At the PET-OMat-S (machine-learned potential) level, Ti3Ru2Al (space group #123) shows a bulk modulus of 164 GPa.
According to DFT (r2SCAN), B20 RhSi (space group P213) has a bulk modulus of 246 GPa.
At the DFT (PBEsol) level, Sr2CaPd3Si6 (space group C2/m) shows a bulk modulus of 81 GPa.
According to SevenNet-l3i5 (machine-learned potential), Ni5SnP (space group #123) has a bulk modulus of 180 GPa.
According to DFT (r2SCAN), Hf5AgSn3 (space group P63/mcm) has a bulk modulus of 124 GPa.
According to DFT (r2SCAN), Ag2FeSiSe4 (space group #31) has a bulk modulus of 54 GPa.
According to MACE-MPA-0 (machine-learned potential), AgAu3Bi4O8 (space group Imm2) has a bulk modulus of 50 GPa.
According to DFT (PBEsol), SnHgS2 (space group #5) has a bulk modulus of 37 GPa.
At the HSE12s level, MgGa2SnN4 (space group #121) shows a bulk modulus of 174 GPa.
At the DFT (r2SCAN) level, Ta4CuSi (space group I422) shows a bulk modulus of 224 GPa.
At the PBE+U level, PbFeO(BO3) (space group #62) shows a bulk modulus of 53 GPa.
At the DFT (r2SCAN) level, ErCu8Al4 (space group I4/mmm) shows a bulk modulus of 132 GPa.
At the DFT (r2SCAN) level, Hf5ZrN6 (space group #12) shows a bulk modulus of 278 GPa.
According to DFT (r2SCAN), double perovskite Sr2CuOsO6 has a bulk modulus of 138 GPa.
At the DFT (r2SCAN) level, CaCoNiSi2 (space group #119) shows a bulk modulus of 109 GPa.
At the r2SCAN+rVV10 level, K4NiAs2 (space group #166) shows a bulk modulus of 18 GPa.